First-principles data

- CdCoSe₂ (P4̄m2): r2SCAN+SOC (remark: not the ground state) largest atomic spin magnetic moment 2.495 Bohr magnetons, largest absolute orbital contribution to an atom's magnetic moment 0.100 Bohr magnetons
- Cu₃P₄S₃Br₃ (Pnma), small electron polaron: r2SCAN trapping energy 0.34 eV, depth of the level below the bottom of the conduction band 0.84 eV, lattice deformation energy 0.50 eV, hopping energy barrier E_hop 0.34 eV
- Na₅Y₄Si₄O₁₆F (I4̄): r2SCAN (remark: signs depend on the cell's orientation) second-order NLO tensor element d31 -0.13 pm/V, second-order NLO tensor element d14 -0.02 pm/V
- Sc3CSbN (P-3m1): r2SCAN unscreened Drude ħω_p 4.05 eV, lowest unscreened intraband plasma energy over electric-field directions 0.33 eV, energy of the lowest-lying plasmon 13.41 eV, plasmonic quality factor −ε_1/ε_2 at 633 nm 0.04, total solar absorptance of an opaque surface 46 %, visible light transmittance of a 10 nm film 38 %
- Ag₈Si (I4/mmm): r2SCAN Re ε_r at 633 nm wavelength -17, ε″(633 nm) 8.8
- RuRh₃Al₄ (Pmmm): r2SCAN bulk modulus B 218 GPa
- TiMn2Pt8 (C2/m): r2SCAN EFG tensor eigenvalue V_zz for Ti 1.04 ×10²¹ V/m², Ti quadrupolar asymmetry parameter η_Q 0.53, Ti quadrupolar coupling magnitude 6.21 MHz, highest-frequency Ti NQR line 1.29 MHz, EFG tensor eigenvalue V_zz for Mn -1.40 ×10²¹ V/m², Mn quadrupolar asymmetry parameter η_Q 0.77
- ZnMnFe4O8 (F-43m): r2SCAN+U average volume per atom 10.9 Å³/atom
- Hf₅Mn₄Al (P4/mmm): r2SCAN density of states at the Fermi energy 0.68 per eV per atom
- HoBi2O4Cl (P4/mmm), at 300 K: r2SCAN ω at 50% κ_ph accumulation 61 cm^-1, ω at 90% κ_ph accumulation 310 cm^-1
- film of chrome carbide (101) on SrAs(101̄0): r2SCAN+rVV10 closest atomic contact across the interface 2.35 angstrom, interfacial dipole 2.13 eV
- NaBiHg₄Se₃ (P4̄3m), start: r²SCAN: G0W0's levels and their symmetry (from r2SCAN, with HSE06's spin-orbit coupling) G₀W₀ margin of the topological class 0.89 eV, signed inversion gap at the G0W0 level (negative when bands are inverted) -1.44 eV